A (112)-oriented surface of SmAgAs$_2$ in P4/nmm, No. 129 (As termination above Sm) was studied in r2SCAN meta-GGA, where its directionally averaged tensile surface stress equals 1.3 N/m.

Within r2SCAN meta-GGA, the (111) surface of Co2GaAl in Fm-3m (ending in half a plane of Al over Co) is found to have a directionally averaged tensile surface stress of 1.5 N/m.

Within r2SCAN meta-GGA, a (10$\bar{1}$0)-oriented surface of LaPt$_2$In in P6$_3$/mmc, No. 194 (a half-occupied layer of In termination above LaPt$_2$) is found to have a directionally averaged tensile surface stress of 1.6 N/m.

A (0001)-oriented surface of BaSn$_3$ in P6$_3$/mmc, No. 194 (BaSn$_3$ termination above BaSn$_3$) was studied in r2SCAN meta-GGA, where its directionally averaged tensile surface stress equals 0.3 N/m.

Within r2SCAN+U, a (103)-oriented surface of Ba$_2$YFe$_3$O$_8$ in P4/mmm, No. 123 (a half-occupied layer of O termination above O and O) is found to have a directionally averaged tensile surface stress of 0.8 N/m.

The (101) surface of FeB-type YNi in Pnma (ending in Y over Y and Ni) was studied in r2SCAN meta-GGA, where its directionally averaged tensile surface stress equals 1.7 N/m.

Within r2SCAN meta-GGA, a (11$\bar{1}$)-oriented surface of LaCuTeS in P2$_1$/c, No. 14 (Te termination above Cu) is found to have a directionally averaged tensile surface stress of 0.4 N/m.

Within r2SCAN meta-GGA, a (11$\bar{2}$)-oriented surface of Dy$_2$Al$_3$Si$_2$ in C2/m, No. 12 (Si termination above Dy$_2$Al$_3$) is found to have a directionally averaged tensile surface stress of 0.8 N/m.

Within r2SCAN meta-GGA, a (10$\bar{1}$0)-oriented surface of YbCuPb in P6$_3$/mmc, No. 194 (a half-occupied layer of Yb termination above CuPb) is found to have a directionally averaged tensile surface stress of -0.2 N/m.

Within r2SCAN meta-GGA, a (110)-oriented surface of La$_2$Rh$_6$B in Fm$\bar{3}$m, No. 225 (a half-occupied layer of Rh termination above La$_2$Rh$_2$B) is found to have a directionally averaged tensile surface stress of 1.7 N/m.

Within r2SCAN meta-GGA, the (010) surface of Sr3Zn4Ge4 in Immm (ending in Sr3Zn4Ge4 over Sr3Zn4Ge4) is found to have a directionally averaged tensile surface stress of 0.3 N/m.

Within r2SCAN meta-GGA, the (100) surface of AgInW2O8 in P2/c (ending in half a plane of Ag over O) is found to have a directionally averaged tensile surface stress of -0.8 N/m.